{"compound": "Sr5Nb4O15", "space_group": "P-3m1", "method": "r²SCAN", "energy above hull [meV/atom]": 15, "cohesive energy [eV/atom]": 6.42, "density [g/cm³]": 5.45, "experiment": "Sr5Nb4O15 (phase not stated): density 5.49 g/cm³ (from XRD lattice parameters)"}
{"compound": "chalcopyrite MgSiP2", "space_group": "I-42d", "method": "r²SCAN", "energy above hull [meV/atom]": 0.0, "cohesive energy [eV/atom]": 3.81, "density [g/cm³]": 2.28, "experiment": "density 2.29 g/cm³ (chalcopyrite, from lattice constants)"}
{"compound": "K5Eu2Si4O13F", "space_group": "P21/m", "method": "r²SCAN", "energy above hull [meV/atom]": 0.0, "cohesive energy [eV/atom]": 5.49, "density [g/cm³]": 3.65}
{"compound": "Fr2OsF6", "space_group": "P-3m1", "method": "r²SCAN", "energy above hull [meV/atom]": 0.0, "density [g/cm³]": 6.94, "formation energy with spin-orbit coupling [eV/atom]": -2.510}